Calculated properties

Crystal, Symmetry, System, Theory, Remark, Result
C₁₄H₉Cl₃N₂, P1̄, -, r2SCAN+rVV10 shifted to the HSE06 gap, -, energy at which direct absorption first reaches 1 per micrometre 4.49 eV; computed E_onset − Eg 0.09 eV; energy at which direct absorption first reaches 10 per micrometre 4.56 eV; direct optical absorption coefficient α at λ = 589 nm 0.00 per μm; photovoltaic efficiency limit of a 0.5 μm film from direct optical transitions 0.0 %
chalcopyrite cadmium germanium arsenide, -, "arsenic on the cadmium site, in the growth that favours it most", r2SCAN+rVV10 with HSE06 band edges, -, formation energy ΔEf with the Fermi level at the center of the bandgap 1.43 eV
amorphous As₂₂Se₆₁Te₁₇, -, -, r2SCAN with HSE06's shift, a learned potential made the glass, refractive index (1550 nm) 3.218
Li₂ZnSiSe₄, I4̄, -, r2SCAN, -, mean atoms-in-molecules (AIM) charge on Li 0.88 e; mean atoms-in-molecules (AIM) charge on Zn 0.83 e; mean atoms-in-molecules (AIM) charge on Si 2.27 e; mean atoms-in-molecules (AIM) charge on Se -1.22 e
VCo9Al2, P4/mmm, -, r2SCAN, -, bare intraband plasma frequency ħω_p 3.44 eV; lowest of the three principal unscreened plasma energies 2.41 eV; lowest plasmon frequency 17.45 eV; plasmonic quality factor −ε1/ε2 at 633 nm 0.35; solar absorptance αs (opaque) 36 %; light transmittance τv of a 10 nm layer 20 %
Ba2ZnSi, Amm2, -, r2SCAN, -, interband ε2 at 0.5 eV 28; interband ε2 at 0.75 eV 40; interband ε2 at 1 eV 13; interband ε2 at 1.25 eV 13; interband ε2 at 1.5 eV 14; interband ε2 at 2 eV 12
Pr₂TiO₅, Pnma, at 600 K, r2SCAN, -, median heat-carrier MFP 15 nm; median heat-carrier speed 2.9 km/s; κ-weighted median phonon relaxation time 5.1 ps
MoSbO4, I41md, -, r2SCAN+U, -, calculated density 6.50 g/cm^3; energy above the convex hull of competing phases 2 meV atom⁻¹
RbAgPb2Br6, R3, -, r2SCAN+rVV10, -, me* (∥ ab) 0.76 m₀; electron effective mass me* along the c direction 0.65 m₀
In₂Ga₄PAs₅, Cm, "aluminum incorporated on the indium sublattice (next to 2 As and 2 P), 1 in 6", PBEsol, -, ΔE_sub -0.6 eV
CuAu-ordered Ga₂AsP, P4̄m2, phosphorus self-interstitial, HSE06, -, (0/+) defect level above the top of the valence band 0.77 eV; (0/+) defect level below the bottom of the conduction band 1.12 eV; (-/0) defect level above the top of the valence band 1.01 eV; (-/0) defect level below the bottom of the conduction band 0.88 eV
TeS, P1, -, r2SCAN+rVV10, -, vibrational contribution to the free energy at 50 K 27 meV atom⁻¹; vibrational contribution to the free energy at 100 K 21 meV atom⁻¹; vibrational contribution to the free energy at 200 K -4 meV atom⁻¹; vibrational contribution to the free energy at 298 K -40 meV atom⁻¹; vibrational contribution to the free energy at 600 K -193 meV atom⁻¹; vibrational contribution to the free energy at 1000 K -455 meV atom⁻¹
La₂CuN, Cmcm, -, r2SCAN, -, bare intraband plasma frequency ħω_p 3.61 eV; lowest of the three principal unscreened plasma energies 2.41 eV; lowest plasmon frequency 11.28 eV; plasmonic quality factor −ε1/ε2 at 633 nm 0.34; solar absorptance αs (opaque) 45 %; light transmittance τv of a 10 nm layer 48 %
Cu₂Cr₃HfSe₈, R3̄m, -, r2SCAN, -, K0 78 GPa
C4H8MnN2O6, C2/c, -, HSE06, -, computed energy band gap 4.8 eV
CdAg, P4/nmm, -, HSE06, "doubtful: the k-mesh, or the interpolation on it, may be too coarse", DOS within ~0.2 eV of EF 0.221 states/eV per atom; mean Fermi speed 14.07 10⁵ m/s
LiAg₂BrCl₂, Cmc2₁, -, r2SCAN + spin-orbit coupling, -, r2SCAN gap with SOC 2.32 eV
CaBi2S4, R-3m, -, SevenNet-l3i5+D3(BJ) (machine-learned potential), -, lowest optical phonon frequency at Γ (imaginary shown as negative) 33.87 cm⁻¹
CaSnV₂O₈, C2/m, -, r2SCAN, without LO-TO splitting, highest-frequency Γ mode without LO–TO splitting 982 cm⁻¹
CdBeO₂, I4̄2d, -, r2SCAN, -, enthalpy of formation -2.0 eV/atom
La2V3Ge4, P21/c, -, r2SCAN, -, partial DOS of La 5d states at EF per eV and La atom 0.43; partial DOS of La 4f states at EF per eV and La atom 0.081; partial DOS of V 3d states at EF per eV and V atom 0.93; partial DOS of Ge 4s states at EF per eV and Ge atom 0.015; partial DOS of Ge 4p states at EF per eV and Ge atom 0.22
Sc2RuAg, P4/mmm, 99Ru Mössbauer spectrum, r2SCAN, -, Ru isomer shift relative to Ru metal -0.01 mm/s; quadrupolar coupling constant at the Ru nucleus 0.54 mm/s; electric field gradient (EFG) Vzz at ruthenium nuclei 7.02 ×10²¹ V/m²; Ru quadrupolar asymmetry parameter ηQ 0.00
Na₃PdGa₃O₈, R3̄m, -, r2SCAN shifted to the HSE06 gap, -, static index of refraction (electronic only) 1.97; high-frequency dielectric constant ε∞ 3.88; refractive index at a wavelength of 589 nm 2.03; double refraction at long wavelengths 0.182; birefringence at 589 nm 0.209; Abbe number (νd) 22
CuSiO3, Pmma, +0.5% biaxial strain in the (001) plane, rVV10, not the ground state, lowest optical phonon frequency at Γ (imaginary shown as negative) 47.45 cm⁻¹